Calculated properties

Formula	Space group	System	Theory	Result
In3NPSb	Cm	neutral Sb vacancy (site 1 of 2), 36-atom cell	BEEF-vdW	electronic DOS in a window of about ±0.4 eV centered on the Fermi energy 0.117 states/eV per atom
Al3As2CuS2	P-4m2	-	DFT-LDA	atomic volume 19.9 Å³/atom